Computed values

When Ba2SrC6F5 [P3m1] is calculated with r2SCAN, the polarization contrast in reflectance at 633 nm is 71 points, the avg. imaginary dielectric constant from band-to-band transitions (800–2500 nm) is 0.1, the average 700–1350 nm optical absorption per particle volume for a small spherical nanoparticle in water is 40.9 μm² per μm³ and the average 400–700 nm optical absorption per particle volume for a small spherical nanoparticle in water is 3.9 μm² per μm³.
We ran r2SCAN on orthorhombic CaNbO3 and found that its polarization contrast in reflectance at 633 nm is 35 points and its color coordinate difference a* − b* is 31.6.
When KNd2S3 [P63/mmc] is calculated with r2SCAN, the polarization contrast in reflectance at 633 nm is 33 points, the avg. imaginary dielectric constant from band-to-band transitions (800–2500 nm) is 1.2, the average 700–1350 nm optical absorption per particle volume for a small spherical nanoparticle in water is 17.2 μm² per μm³ and the average 400–700 nm optical absorption per particle volume for a small spherical nanoparticle in water is 11.1 μm² per μm³.
We ran r2SCAN+rVV10 on Ba2BiF2 (barium bismuth fluoride) [I4/mmm] and found that its polarization contrast in reflectance at 633 nm is 57 points, its avg. imaginary dielectric constant from band-to-band transitions (800–2500 nm) is 0.0, its average 700–1350 nm optical absorption per particle volume for a small spherical nanoparticle in water is 36.7 μm² per μm³ and its average 400–700 nm optical absorption per particle volume for a small spherical nanoparticle in water is 4.3 μm² per μm³.